Q: What does r2SCAN+rVV10 give for amorphous Zn50Ga27Si17Ge6 oxide (remark: a learned potential made the glass)?
A: The specific heat capacity in the harmonic approximation at 500 K is 0.624 J/g·K and the specific heat capacity in the harmonic approximation at 600 K is 0.648 J/g·K.

Task: estimate the r2SCAN+rVV10 result for amorphous Zr–Ba–O (28.8 at.% Zr, 6.8 at.% Ba and 64.4 at.% O) (remark: a learned potential made the glass).
Answer: specific heat capacity in the harmonic approximation at 100 K 0.179 J/g·K, specific heat capacity in the harmonic approximation at 150 K 0.269 J/g·K, specific heat capacity in the harmonic approximation at 200 K 0.338 J/g·K, specific heat capacity in the harmonic approximation at 250 K 0.388 J/g·K, specific heat capacity in the harmonic approximation at 300 K 0.423 J/g·K and specific heat capacity in the harmonic approximation at 400 K 0.467 J/g·K

Q: What does r2SCAN+rVV10 give for amorphous In–Ga–Sn–O (30.4 at.% In, 6.7 at.% Ga, 2.4 at.% Sn and 60.5 at.% O) (remark: a learned potential made the glass)?
A: The specific heat capacity in the harmonic approximation at 100 K is 0.168 J/g·K, the specific heat capacity in the harmonic approximation at 150 K is 0.245 J/g·K, the specific heat capacity in the harmonic approximation at 200 K is 0.303 J/g·K, the specific heat capacity in the harmonic approximation at 250 K is 0.346 J/g·K, the specific heat capacity in the harmonic approximation at 300 K is 0.376 J/g·K and the specific heat capacity in the harmonic approximation at 400 K is 0.414 J/g·K.

Task: estimate the r2SCAN+rVV10 result for amorphous Ge32Sn11Se29Te28 (remark: a learned potential made the glass).
Answer: specific heat capacity in the harmonic approximation at 500 K 0.259 J/g·K and specific heat capacity in the harmonic approximation at 600 K 0.260 J/g·K

Task: estimate the r2SCAN+rVV10 result for amorphous Ga13In8Se79 (remark: a learned potential made the glass).
Answer: specific heat capacity in the harmonic approximation at 500 K 0.304 J/g·K and specific heat capacity in the harmonic approximation at 600 K 0.306 J/g·K

Q: What does r2SCAN+rVV10 give for amorphous Si–Ca–O–N (33.4 at.% Si, 4.1 at.% Ca, 45.6 at.% O and 16.9 at.% N) (remark: a learned potential made the glass)?
A: The specific heat capacity in the harmonic approximation at 100 K is 0.239 J/g·K, the specific heat capacity in the harmonic approximation at 150 K is 0.387 J/g·K, the specific heat capacity in the harmonic approximation at 200 K is 0.515 J/g·K, the specific heat capacity in the harmonic approximation at 250 K is 0.624 J/g·K, the specific heat capacity in the harmonic approximation at 300 K is 0.716 J/g·K and the specific heat capacity in the harmonic approximation at 400 K is 0.855 J/g·K.

Q: What does r2SCAN+rVV10 give for amorphous As30Ge20Sb20Te30 (remark: a learned potential made the glass)?
A: The specific heat capacity in the harmonic approximation at 100 K is 0.187 J/g·K, the specific heat capacity in the harmonic approximation at 150 K is 0.217 J/g·K, the specific heat capacity in the harmonic approximation at 200 K is 0.230 J/g·K, the specific heat capacity in the harmonic approximation at 250 K is 0.237 J/g·K, the specific heat capacity in the harmonic approximation at 300 K is 0.241 J/g·K and the specific heat capacity in the harmonic approximation at 400 K is 0.245 J/g·K.

Task: estimate the r2SCAN+rVV10 result for amorphous La–Ti–O (19.4 at.% La, 17.2 at.% Ti and 63.4 at.% O) (remark: a learned potential made the glass).
Answer: specific heat capacity in the harmonic approximation at 100 K 0.192 J/g·K, specific heat capacity in the harmonic approximation at 150 K 0.282 J/g·K, specific heat capacity in the harmonic approximation at 200 K 0.348 J/g·K, specific heat capacity in the harmonic approximation at 250 K 0.396 J/g·K, specific heat capacity in the harmonic approximation at 300 K 0.431 J/g·K and specific heat capacity in the harmonic approximation at 400 K 0.474 J/g·K